Formula & Symmetry & Case & Method & Remark & Result \\
\hline
AgInTe2 & I-42d & Ni on In's site & r2SCAN+rVV10 with HSE06 band edges & - & number of unpaired spins in charge state 0 3; number of unpaired spins in charge state -1 2 \\
Al$_{8}$SbAs$_{7}$ & F$\bar{4}$3m, no. 216 & native arsenic interstitial & r2SCAN with HSE06 band edges & - & number of unpaired spins in charge state +1 0.00; number of unpaired spins in charge state 0 1; number of unpaired spins in charge state -1 0.00 \\
ZnBaPF & P4/nmm, no. 129 & nickel-on-zinc substitution & r2SCAN with HSE06 band edges & - & number of unpaired spins in charge state +1 3; number of unpaired spins in charge state 0 2; number of unpaired spins in charge state -1 1 \\
silicon(IV) selenide & P2$_{1}$/c, no. 14 & nitrogen-on-selenium substitution, Wyckoff 4e, x = 0.49, y = 0.19, z = 0.73 & r2SCAN+rVV10 with HSE06 band edges & further charges may be stable & number of unpaired spins in charge state 0 1; number of unpaired spins in charge state -1 0.00 \\
barium pentatitanate & P2$_{1}$/c, no. 14 & native titanium interstitial & r2SCAN with HSE06 band edges & further charges may be stable & number of unpaired spins in charge state +4 0.00; number of unpaired spins in charge state +3 1; number of unpaired spins in charge state +1 1; number of unpaired spins in charge state 0 0.00 \\
CdMgTe$_{2}$ & Cm, no. 8 & tellurium-on-cadmium antisite, Wyckoff position 2a (0.75, 0, 0.25) & r2SCAN+rVV10 with HSE06 band edges & - & number of unpaired spins in charge state +2 0.00; number of unpaired spins in charge state +1 1; number of unpaired spins in charge state 0 0.00; number of unpaired spins in charge state -1 1; number of unpaired spins in charge state -2 0.00 \\
In7GaO12 & C2/c & interstitial O & r2SCAN with HSE06 band edges & further charges may be stable & number of unpaired spins in charge state +2 0.00; number of unpaired spins in charge state +1 1; number of unpaired spins in charge state 0 0.00; number of unpaired spins in charge state -2 0.00 \\
Mg2TiO4 & P4122 & interstitial Ti & r2SCAN with HSE06 band edges & - & number of unpaired spins in charge state +4 0.00; number of unpaired spins in charge state +3 1; number of unpaired spins in charge state +2 2; number of unpaired spins in charge state +1 1 \\
Bi$_{2}$Sr$_{2}$O$_{2}$S$_{3}$ & C2/m, no. 12 & nitrogen-on-oxygen substitution & r2SCAN with HSE06 band edges & - & number of unpaired spins in charge state +3 0.00; number of unpaired spins in charge state 0 1; number of unpaired spins in charge state -1 0.00 \\
strontium trisulfide & P$\bar{4}$2$_{1}$m, no. 113 & nitrogen-on-sulfur substitution, Wyckoff 4e, x = 0.18, y = 0.68, z = 0.47 & r2SCAN with HSE06 band edges & - & number of unpaired spins in charge state +1 0.00; number of unpaired spins in charge state 0 1; number of unpaired spins in charge state -1 0.00 \\
ZnGa2S4 & P-42m & Ga vacancy & r2SCAN with HSE06 band edges & further charges may be stable & number of unpaired spins in charge state +1 0.00; number of unpaired spins in charge state -1 0.00; number of unpaired spins in charge state -2 1; number of unpaired spins in charge state -3 0.00 \\
half-Heusler NiScSb & F$\bar{4}$3m, no. 216 & scandium vacancy & r2SCAN with HSE06 band edges & further charges may be stable & number of unpaired spins in charge state -1 2; number of unpaired spins in charge state -2 1; number of unpaired spins in charge state -3 0.00 \\